DFT results

crystal, space group, system, method, remark, result
Pb2O3, Cmcm, electrons, r2SCAN with spin–orbit coupling, -, peak thermoelectric power factor per relaxation time at 900 K for a thermopower magnitude of 100 μV/K or more 14 ×10¹⁰ W/(m K² s)
CaMgSi2O6, C2/c, p-type transport, HSE06 with spin–orbit coupling, "The holes are so heavy that they may hop rather than move in bands, which the calculation assumes", peak τ-scaled power factor σS²/τ at 300 K 12 ×10¹⁰ W/(m K² s); peak τ-scaled power factor σS²/τ at 600 K 14 ×10¹⁰ W/(m K² s); peak τ-scaled power factor σS²/τ at 900 K 15 ×10¹⁰ W/(m K² s)
Na2Cu4S3, C2/m, electrons, HSE06 with spin–orbit coupling, -, peak τ-scaled power factor σS²/τ at 300 K 2.7 ×10¹⁰ W/(m K² s); peak τ-scaled power factor σS²/τ at 600 K 8.4 ×10¹⁰ W/(m K² s); peak τ-scaled power factor σS²/τ at 900 K 15 ×10¹⁰ W/(m K² s)
VO(PO4), P4/n, electrons, HSE06 with spin–orbit coupling, "The electrons are so heavy that they may hop rather than move in bands, which the calculation assumes", peak τ-scaled power factor σS²/τ at 300 K 12 ×10¹⁰ W/(m K² s); peak τ-scaled power factor σS²/τ at 600 K 18 ×10¹⁰ W/(m K² s); peak τ-scaled power factor σS²/τ at 900 K 17 ×10¹⁰ W/(m K² s)
SrCa2F6, I4/mmm, n-type carriers, HSE06 with spin–orbit coupling, -, peak τ-scaled power factor σS²/τ at 300 K 3.1 ×10¹⁰ W/(m K² s); peak τ-scaled power factor σS²/τ at 600 K 8.7 ×10¹⁰ W/(m K² s); peak τ-scaled power factor σS²/τ at 900 K 15 ×10¹⁰ W/(m K² s)
ErHCl, R-3m, holes, HSE06 hybrid DFT, -, peak τ-scaled power factor σS²/τ at 300 K 0.29 ×10¹⁰ W/(m K² s); peak τ-scaled power factor σS²/τ at 600 K 0.83 ×10¹⁰ W/(m K² s); peak τ-scaled power factor σS²/τ at 900 K 1.4 ×10¹⁰ W/(m K² s)
BaP4Te2, Pnma, p-type transport, r2SCAN with spin–orbit coupling, "The undoped crystal's own electrons and holes change the coefficient by 10 μV/K or more up to 10¹⁸ per cm³ at 900 K, and the second set's often at heavier doping and lower temperature too. Those values hang on the gap, and on giving electrons and holes the same relaxation time. r2SCAN usually makes a gap too narrow. HSE06 gives these bands a gap of 1.64 eV", peak τ-scaled power factor σS²/τ at 300 K 11 ×10¹⁰ W/(m K² s); peak τ-scaled power factor σS²/τ at 600 K 16 ×10¹⁰ W/(m K² s); peak τ-scaled power factor σS²/τ at 900 K 16 ×10¹⁰ W/(m K² s)
AgBiCr4O14, I4, p-type transport, HSE06 with spin–orbit coupling, "The holes are so heavy that they may hop rather than move in bands, which the calculation assumes", peak τ-scaled power factor σS²/τ at 300 K 1.2 ×10¹⁰ W/(m K² s); peak τ-scaled power factor σS²/τ at 600 K 0.85 ×10¹⁰ W/(m K² s); peak τ-scaled power factor σS²/τ at 900 K 0.84 ×10¹⁰ W/(m K² s)